Crystal & Symmetry & System & Functional & Remark & Result \\
\hline
orthorhombic La₃InO₆ & No. 36 & O-site vacancy, 8b site (0.16, 0.01, 0.27), under growth conditions most favorable to the defect & r²SCAN with HSE06 band edges & further charges may be stable & defect formation energy ΔHD,q (q = +2, EF = EV) -4.27 eV; defect formation energy ΔHD,q (q = +1, EF = EV) -0.82 eV; defect formation energy ΔHD,q (q = 0, EF = EV) 2.72 eV \\
monoclinic Sr₂(CN₂)Cl₂ & No. 12 & Co-on-Sr substitution, at the chemical potential limit most favorable to the defect & r²SCAN with HSE06 band edges & further charges may be stable & defect formation energy ΔHD,q (q = -3, EF = EV) 17.58 eV \\
monoclinic Na₂BeSiO₄ & No. 14 & H interstitial, at the chemical potential limit most favorable to the defect & r²SCAN with HSE06 band edges & - & defect formation energy ΔHD,q (q = +1, EF = EV) -1.78 eV; defect formation energy ΔHD,q (q = 0, EF = EV) 3.50 eV; defect formation energy ΔHD,q (q = -1, EF = EV) 7.50 eV \\
rhombohedral Ti₂Ru₃As₂ & No. 160 & S-on-As substitution, 3a site at x = 0, y = 0, z = 0.74, growth conditions giving the lowest defect formation energy & r²SCAN with HSE06 band edges & - & defect formation energy ΔHD,q (q = +1, EF = EV) 1.68 eV; defect formation energy ΔHD,q (q = -1, EF = EV) 3.04 eV \\
zinc-blende GeSi & - & Co-on-Si substitution, at the chemical potential limit most favorable to the defect & r²SCAN with HSE06 band edges & - & defect formation energy ΔHD,q (q = +1, EF = EV) 2.90 eV; defect formation energy ΔHD,q (q = 0, EF = EV) 2.90 eV; defect formation energy ΔHD,q (q = -1, EF = EV) 3.39 eV; defect formation energy ΔHD,q (q = -2, EF = EV) 4.68 eV; defect formation energy ΔHD,q (q = -3, EF = EV) 6.16 eV \\
orthorhombic CdSbS₂Cl & No. 62 & Sn-on-Sb substitution, at the chemical potential limit most favorable to the defect & r²SCAN with HSE06 band edges & further charges may be stable & defect formation energy ΔHD,q (q = +1, EF = EV) -0.23 eV; defect formation energy ΔHD,q (q = -1, EF = EV) 1.56 eV \\
tetragonal MgHgSn₂P₄ & No. 82 & Al-on-Mg substitution, at the chemical potential limit most favorable to the defect & r²SCAN+rVV10 with HSE06 band edges & - & defect formation energy ΔHD,q (q = +1, EF = EV) -0.71 eV; defect formation energy ΔHD,q (q = 0, EF = EV) 0.63 eV \\
orthorhombic BaMgO₂ & No. 63 & Mg-site vacancy, at the chemical potential limit most favorable to the defect & r²SCAN with HSE06 band edges & - & defect formation energy ΔHD,q (q = +3, EF = EV) 1.59 eV; defect formation energy ΔHD,q (q = +2, EF = EV) 1.66 eV; defect formation energy ΔHD,q (q = +1, EF = EV) 2.30 eV; defect formation energy ΔHD,q (q = -1, EF = EV) 3.88 eV; defect formation energy ΔHD,q (q = -2, EF = EV) 5.47 eV \\
tetragonal SrCuSF & No. 129 & Sr-site vacancy, at the chemical potential limit most favorable to the defect & r²SCAN with HSE06 band edges & further charges may be stable & defect formation energy ΔHD,q (q = -2, EF = EV) 2.94 eV \\
monoclinic Ba₂LaTaO₆ & No. 14 & Ho-on-La substitution, at the chemical potential limit most favorable to the defect & r²SCAN with HSE06 band edges & further charges may be stable & defect formation energy ΔHD,q (q = 0, EF = EV) 0.36 eV; defect formation energy ΔHD,q (q = -1, EF = EV) 5.68 eV; defect formation energy ΔHD,q (q = -2, EF = EV) 11.10 eV \\
hexagonal La₃MgAlS₇ & No. 173 & Ca-on-La substitution, at the chemical potential limit most favorable to the defect & r²SCAN with HSE06 band edges & - & defect formation energy ΔHD,q (q = +1, EF = EV) 1.06 eV; defect formation energy ΔHD,q (q = 0, EF = EV) 1.31 eV; defect formation energy ΔHD,q (q = -1, EF = EV) 1.74 eV \\
trigonal MgCd₇O₈ & No. 156 & Pr-on-Cd substitution, defect at 3d (0.5, 0.5, 0.99), synthesis conditions under which it forms most readily & r²SCAN with HSE06 band edges & further charges may be stable; Its formation energy is below zero at every Fermi level, so either the crystal takes up this defect in bulk, or a competing phase that would limit it isn't listed & defect formation energy ΔHD,q (q = +1, EF = EV) -2.01 eV \\
hexagonal BaZn(BO₃)F & No. 174 & Li-on-Zn substitution, at the chemical potential limit most favorable to the defect & r²SCAN with HSE06 band edges & further charges may be stable & defect formation energy ΔHD,q (q = 0, EF = EV) 1.47 eV; defect formation energy ΔHD,q (q = -1, EF = EV) 3.08 eV \\
rhombohedral Ca₄NiO₆ & No. 167 & Li-on-Ca substitution, Wyckoff 6a, (x, y, z) = (0, 0, 0.25), μi fixed by the compound's decomposition products & r²SCAN with HSE06 band edges & - & defect formation energy ΔHD,q (q = +1, EF = EV) 0.49 eV; defect formation energy ΔHD,q (q = 0, EF = EV) 1.21 eV; defect formation energy ΔHD,q (q = -1, EF = EV) 1.98 eV \\
MgHgZn2S4 & I-42m & N on S's site, in the growth that favours it most & r²SCAN with HSE06 band edges & further charges may be stable & defect formation energy ΔHD,q (q = +3, EF = EV) 2.94 eV; defect formation energy ΔHD,q (q = +2, EF = EV) 3.46 eV; defect formation energy ΔHD,q (q = +1, EF = EV) 3.63 eV; defect formation energy ΔHD,q (q = -1, EF = EV) 4.80 eV \\
Sr2NF & Fd-3m & S on F's site, in the growth that favours it most & r²SCAN with HSE06 band edges & further charges may be stable & defect formation energy ΔHD,q (q = 0, EF = EV) 1.64 eV; defect formation energy ΔHD,q (q = -1, EF = EV) 2.42 eV \\
rhombohedral Mg₂P₂Se₆ & No. 148 & Se-site vacancy, at the chemical potential limit most favorable to the defect & r²SCAN+rVV10 with HSE06 band edges & further charges may be stable & defect formation energy ΔHD,q (q = 0, EF = EV) 1.01 eV \\
Sr2Zn2As3 & C2/m & S on As's site, site 4i at 0.35 0 0.71, in the growth that favours it most & r²SCAN with HSE06 band edges & - & defect formation energy ΔHD,q (q = +1, EF = EV) 1.19 eV; defect formation energy ΔHD,q (q = 0, EF = EV) 1.83 eV \\
monoclinic Zn₄V₂O₉ & No. 4 & Mn-on-Zn substitution, 2a site at x = 0.28, y = 0.7, z = 0.39, growth conditions giving the lowest defect formation energy & r²SCAN with HSE06 band edges & - & defect formation energy ΔHD,q (q = +5, EF = EV) -4.15 eV; defect formation energy ΔHD,q (q = +4, EF = EV) -4.19 eV; defect formation energy ΔHD,q (q = +3, EF = EV) -3.77 eV; defect formation energy ΔHD,q (q = +2, EF = EV) -2.98 eV; defect formation energy ΔHD,q (q = +1, EF = EV) -1.82 eV \\
alpha-NdB₃O₆ & - & Zr-on-Nd substitution, at the chemical potential limit most favorable to the defect & r²SCAN with HSE06 band edges & - & defect formation energy ΔHD,q (q = +1, EF = EV) -2.38 eV; defect formation energy ΔHD,q (q = 0, EF = EV) 2.33 eV; defect formation energy ΔHD,q (q = -1, EF = EV) 8.08 eV; defect formation energy ΔHD,q (q = -2, EF = EV) 13.97 eV; defect formation energy ΔHD,q (q = -3, EF = EV) 20.93 eV \\
ScAsS3 & Pnma & As on Sc's site, in the growth that favours it most & r²SCAN+rVV10 with HSE06 band edges & further charges may be stable; Its formation energy is below zero at every Fermi level, so either the crystal takes up this defect in bulk, or a competing phase that would limit it isn't listed & defect formation energy ΔHD,q (q = 0, EF = EV) -0.13 eV \\
tetragonal Cu₂BeSnS₄ & No. 121 & Mg-on-Cu substitution, at the chemical potential limit most favorable to the defect & r²SCAN with HSE06 band edges & further charges may be stable & defect formation energy ΔHD,q (q = +1, EF = EV) 0.07 eV; defect formation energy ΔHD,q (q = 0, EF = EV) 1.20 eV \\
Ca2Mg(PO4)2·2H2O & P-1 & Mg on Ca's site, in the growth that favours it most & r²SCAN with HSE06 band edges & further charges may be stable & defect formation energy ΔHD,q (q = +1, EF = EV) -0.77 eV; defect formation energy ΔHD,q (q = 0, EF = EV) 0.54 eV; defect formation energy ΔHD,q (q = -1, EF = EV) 7.87 eV; defect formation energy ΔHD,q (q = -2, EF = EV) 15.18 eV \\
orthorhombic Zn₂VN₃ & No. 36 & N self-interstitial, host decomposition products as atomic reservoirs & r²SCAN with HSE06 band edges & - & defect formation energy ΔHD,q (q = +1, EF = EV) 1.68 eV; defect formation energy ΔHD,q (q = 0, EF = EV) 3.11 eV; defect formation energy ΔHD,q (q = -1, EF = EV) 4.96 eV \\